First-principles data

According to r2SCAN, Ga5NiU (P4/mmm, tetragonal) has a states at Fermi level with spin-orbit coupling of 0.47 per eV per atom.

At the r2SCAN level, Ga4Ir5Sr2 (Fmmm, orthorhombic) shows a states at Fermi level with spin-orbit coupling of 0.60 per eV per atom.

According to r2SCAN, HfNbGa2 (Amm2) has a states at Fermi level with spin-orbit coupling of 0.49 per eV per atom.

According to r2SCAN+rVV10, Sb (Cmce, orthorhombic) has a states at Fermi level with spin-orbit coupling of 0.09 per eV per atom.

According to r2SCAN, cubic perovskite OsBaO3 has a states at Fermi level with spin-orbit coupling of 0.41 per eV per atom.

According to r2SCAN, YPt4Au (F-43m) has a states at Fermi level with spin-orbit coupling of 0.57 per eV per atom.

According to r2SCAN, In3ZnPt4Sr2 (P-4m2, tetragonal) has a states at Fermi level with spin-orbit coupling of 0.43 per eV per atom.

According to r2SCAN, Mn4WTa (P-3m1, trigonal) has a states at Fermi level with spin-orbit coupling of 0.72 per eV per atom and a cohesive energy with spin-orbit coupling of 4.67 eV/atom.

At the r2SCAN+rVV10 level, ordered Ta0.25Nb0.75S2 (R-3m, rhombohedral) shows a states at Fermi level with spin-orbit coupling of 0.58 per eV per atom and a cohesive energy with spin-orbit coupling of 5.54 eV/atom.

At the r2SCAN level, Ta3CAs (Cmcm, orthorhombic) shows a states at Fermi level with spin-orbit coupling of 0.40 per eV per atom.

At the r2SCAN+rVV10 level, Bi3AgPd4Sr2 (P-4m2, tetragonal) shows a states at Fermi level with spin-orbit coupling of 0.43 per eV per atom.

According to r2SCAN, Zn4Au3 (R-3m, rhombohedral) has a states at Fermi level with spin-orbit coupling of 0.27 per eV per atom.

According to r2SCAN, InZn4Au3Sr2 (P-4m2, tetragonal) has a states at Fermi level with spin-orbit coupling of 0.48 per eV per atom.

According to r2SCAN, Au8Sn (Immm) has a states at Fermi level with spin-orbit coupling of 0.33 per eV per atom.

At the r2SCAN level, AlPt6Mn (P4/mmm, tetragonal) shows a states at Fermi level with spin-orbit coupling of 0.79 per eV per atom and a cohesive energy with spin-orbit coupling of 5.30 eV/atom.

According to r2SCAN+rVV10, BaTeSe3 (P21/c) has a states at Fermi level with spin-orbit coupling of 0.18 per eV per atom.